Calculated properties

Q: What does r²SCAN give for Cu2ZnSiS4 in Pc (for T = 600 K)?
A: The a-axis lattice thermal conductivity of a single 100 nm grain is 1.7 W m-1 K-1, the grain-interior phonon thermal conductivity parallel to b at 100 nm grain size is 1.4 W m-1 K-1 and the c-axis lattice thermal conductivity of a single 100 nm grain is 1.6 W m-1 K-1.

Q: What does r²SCAN give for 21R-SiC (for T = 600 K)?
A: The a-axis lattice thermal conductivity of a single 100 nm grain is 68 W m-1 K-1, the grain-interior phonon thermal conductivity parallel to b at 100 nm grain size is 68 W m-1 K-1 and the c-axis lattice thermal conductivity of a single 100 nm grain is 44 W m-1 K-1.

Q: What does r²SCAN give for LaHfTaO6 in P-31c (at 300 K)?
A: The a-axis lattice thermal conductivity of a single 100 nm grain is 3.7 W m-1 K-1, the grain-interior phonon thermal conductivity parallel to b at 100 nm grain size is 3.7 W m-1 K-1 and the c-axis lattice thermal conductivity of a single 100 nm grain is 2.9 W m-1 K-1.

Q: What does r2SCAN+U give for LiFe(PO4)(OH) in P-1 (for T = 600 K)?
A: The a-axis lattice thermal conductivity of a single 100 nm grain is 2.6 W m-1 K-1, the grain-interior phonon thermal conductivity parallel to b at 100 nm grain size is 2.9 W m-1 K-1 and the c-axis lattice thermal conductivity of a single 100 nm grain is 2.5 W m-1 K-1.

Task: estimate the r²SCAN result for NaCuO2 in C2/m (for T = 600 K).
Answer: a-axis lattice thermal conductivity of a single 100 nm grain 2.2 W m-1 K-1, grain-interior phonon thermal conductivity parallel to b at 100 nm grain size 15 W m-1 K-1 and c-axis lattice thermal conductivity of a single 100 nm grain 2.7 W m-1 K-1

Q: What does r²SCAN give for LaYO2Te in I4mm (for T = 600 K)?
A: The a-axis lattice thermal conductivity of a single 100 nm grain is 2.9 W m-1 K-1, the grain-interior phonon thermal conductivity parallel to b at 100 nm grain size is 2.9 W m-1 K-1 and the c-axis lattice thermal conductivity of a single 100 nm grain is 0.91 W m-1 K-1.

Q: What does r²SCAN give for CuScS2 in C2/m (at 300 K)?
A: The a-axis lattice thermal conductivity of a single 100 nm grain is 1.8 W m-1 K-1, the grain-interior phonon thermal conductivity parallel to b at 100 nm grain size is 2.8 W m-1 K-1 and the c-axis lattice thermal conductivity of a single 100 nm grain is 1.7 W m-1 K-1.

Task: estimate the r2SCAN+U result for MgNiW2O8 in P1 (for T = 300 K).
Answer: a-axis lattice thermal conductivity of a single 100 nm grain 4.1 W m-1 K-1, grain-interior phonon thermal conductivity parallel to b at 100 nm grain size 3.6 W m-1 K-1 and c-axis lattice thermal conductivity of a single 100 nm grain 2.8 W m-1 K-1